compound, system, functional, remark, result
amorphous Ge33.33O66.67, "Ag_{i}, site-to-site average", HSE, this method missed its lab check; a learned potential made the glass; often inside a band, vertical level above valence band (charge 0 to -1) 5.12 eV; vertical level below conduction band (charge 0 to -1) 0.11 eV
amorphous Y40O60, "Al_{i}, site-to-site average", HSE, this method missed its lab check; a learned potential made the glass; only 1 of 5 sites gave a value, vertical level above valence band (charge +2 to +1) 4.71 eV; vertical level below conduction band (charge +2 to +1) 0.44 eV
amorphous Hf18.18Si18.18N18.18O45.45, "As_{Si}, site-to-site average", HSE, this method missed its lab check in oxides; a learned potential made the glass, vertical level above valence band (charge 0 to +1) 0.41 eV; vertical level below conduction band (charge 0 to +1) 3.98 eV; vertical level above valence band (charge 0 to -1) 3.21 eV; vertical level below conduction band (charge 0 to -1) 1.18 eV
amorphous InGaZnO (atomic ratio In:Ga:Zn:O = 14.3:14.3:14.3:57.1), "Os_In defect, mean over sites", HSE, this method missed its lab check; a learned potential made the glass, vertical level above valence band (charge +3 to +2) 2.10 eV; vertical level below conduction band (charge +3 to +2) 0.59 eV; vertical level above valence band (charge +1 to +2) 1.23 eV; vertical level below conduction band (charge +1 to +2) 1.46 eV; vertical level above valence band (charge 0 to +1) 1.74 eV; vertical level below conduction band (charge 0 to +1) 0.99 eV
amorphous Hf16.67Si16.67O66.67, "In_{Si}, site-to-site average", HSE, this method missed its lab check; a learned potential made the glass; often inside a band, vertical level above valence band (charge -2 to -3) 5.83 eV; vertical level below conduction band (charge -2 to -3) 0.12 eV
amorphous ZrO2, "Fe on Zr's site, mean over sites", HSE, this method missed its lab check; a learned potential made the glass, vertical level above valence band (charge 0 to -1) 2.38 eV; vertical level below conduction band (charge 0 to -1) 2.83 eV; vertical level above valence band (charge -1 to 0) 0.17 eV; vertical level below conduction band (charge -1 to 0) 5.02 eV
amorphous Si42.86N57.14, "Pt_{Si}, site-to-site average", HSE, this method missed its lab check in oxides; a learned potential made the glass, vertical level above valence band (charge -3 to -2) 1.95 eV; vertical level below conduction band (charge -3 to -2) 2.25 eV
amorphous WO3, "electrons trapped by the film itself, mean over sites", HSE, this method missed its lab check; a learned potential made the glass; only 1 of 6 sites gave a value, vertical level above valence band (charge -1 to -2) 4.26 eV; vertical level below conduction band (charge -1 to -2) -0.41 eV
amorphous Al50N50, "V_{Al}, site-to-site average", HSE, this method missed its lab check in oxides; a learned potential made the glass; only 2 of 6 sites gave a value, vertical level above valence band (charge -1 to -2) 2.14 eV; vertical level below conduction band (charge -1 to -2) 1.46 eV
amorphous Al40O60, "Sn_{Al}, site-to-site average", HSE, this method missed its lab check; a learned potential made the glass, vertical level above valence band (charge +1 to 0) 5.16 eV; vertical level below conduction band (charge +1 to 0) 0.31 eV; vertical level above valence band (charge 0 to +1) 1.71 eV; vertical level below conduction band (charge 0 to +1) 3.75 eV; vertical level above valence band (charge 0 to -1) 5.03 eV; vertical level below conduction band (charge 0 to -1) 0.44 eV
amorphous Na22.22Si22.22O55.56, "Sb_{Si}, site-to-site average", HSE, this method missed its lab check; a learned potential made the glass; HSE06 spreads holes too much in silica; often inside a band, vertical level above valence band (charge 0 to +1) 0.13 eV; vertical level below conduction band (charge 0 to +1) 5.08 eV
amorphous Ga40O60, "P_{O}, site-to-site average", HSE, this method missed its lab check; a learned potential made the glass; often inside a band, vertical level above valence band (charge 0 to -1) 3.56 eV; vertical level below conduction band (charge 0 to -1) 0.19 eV